G₀W₀@PBEsol predicts that FePd8 in I4/mmm has an excited-electron lifetime at 2 eV from one-shot GW on top of PBEsol of 4.1 fs, an electron λ_inel (2 eV, G₀W₀ on PBEsol) of 4.7 nm, an electron λ_inel (5 eV, G₀W₀ on PBEsol) of 2.4 nm, a hole lifetime at 2 eV (G0W0 on PBEsol) of 2.1 fs, a hole inelastic mean free path at 2 eV (G0W0 on top of PBEsol) of 0.5 nm and a majority-to-minority electron IMFP ratio λ↑/λ↓ at 2 eV from G₀W₀ with a PBEsol starting point of 4.8.

HSE12s+SOC predicts that ordered Sn1.25Ge0.75Te in #8 has an electronic density of states near the Fermi level (within about 0.4 eV) of 0.144 states/eV per atom.

r2SCAN meta-GGA predicts that clinopyroxene MgGeO3 has a high-frequency dielectric constant ε_∞ of 3.17, a lattice contribution to the permittivity ε_latt of 4.88, a RI of 1.78, a n_max − n_min of 0.034, a reflectivity below the band gap of 0.079 and a high-frequency polarizability α_∞ of 5.44 Å³ per formula unit. Measurements on MgGeO3 (phase not stated) find a refractive index of 1.741 (at 589 nm, least principal value).

r2SCAN+rVV10 with HSE06 band edges predicts that Sb vacancy in Ga4GeSb2Te in I-42m (in the growth that favours it most) (remark: further charges may be stable) has a formation energy at the VBM for charge state +3 of 3.02 eV, a formation energy at the VBM for charge state +2 of 2.90 eV, a formation energy at the VBM for charge state +1 of 2.35 eV, a formation energy at the VBM for charge state 0 of 2.72 eV, a formation energy at the VBM for charge state -1 of 2.83 eV and a formation energy at the VBM for charge state -2 of 3.54 eV.

r2SCAN meta-GGA gives Ba2AlNbO6 in #225 a lowest zone-center optical phonon frequency (negative if imaginary) of 139.9 cm-1.

GW (G₀W₀@r2SCAN) predicts that HfPtS2Se2 in #156 has a calculated minimum direct band gap of 1.864 eV.

r2SCAN meta-GGA predicts that Zr4PdZn in #97 has a calculated E_gap of 0.0 eV.

r2SCAN+rVV10 gives K2AmCl6 in #14 a saturation magnetisation μ_0M_s of 0.22 T.

r2SCAN meta-GGA gives Ga2Al4N3P3 in Cm an electron band mass of 0.28 m_0.

r2SCAN with HSE06 band edges gives substitutional chromium on the zinc site in ZnCN2 in #122 (chemical potential limit: equilibrium with host decomposition phases) a formation energy at the VBM for charge state +2 of -0.30 eV, a formation energy at the VBM for charge state +1 of 0.03 eV, a formation energy at the VBM for charge state 0 of 2.10 eV, a formation energy at the VBM for charge state -1 of 5.86 eV and a formation energy at the VBM for charge state -2 of 10.41 eV.

HSE06 hybrid DFT predicts that Cd on Ga's site next to In on Ga's site in wurtzite GaN in P63mc has a complex binding energy (E_F at the VBM, > 0 is attractive) of 0.02 eV, a complex binding energy (E_F at midgap, > 0 is attractive) of -0.06 eV, a complex binding energy (E_F at the CBM, > 0 is attractive) of -0.06 eV and a complex binding energy (neutral pair from neutral constituents, > 0 is attractive) of -0.01 eV.

r2SCAN and r2SCAN+rVV10 gives RbBi2Br7 in #2 a static dielectric constant of 13.

r2SCAN meta-GGA gives Ni5(PO4)4 in #2 a total magnetic moment per atom of 0.3 μ_B/atom.

LDA+SOC gives dhcp Pd in #194 a lowest zone-center optical phonon frequency (negative if imaginary) of 60.77 cm-1.

HSE06 hybrid DFT predicts that rock salt CdO has a calculated E_gap of 0.9 eV. Experiment gives it an optical gap of 2.5 eV.

DD-RSH-CAM gives substitutional chromium on the tin site in Li2ZnSnSe4 in #7 a (0/1−) level relative to the valence band maximum of 1.02 eV, a (0/1−) level's depth below the conduction band minimum of 2.23 eV, a (1−/2−) level relative to the valence band maximum of 2.33 eV and a (1−/2−) level's depth below the conduction band minimum of 0.93 eV.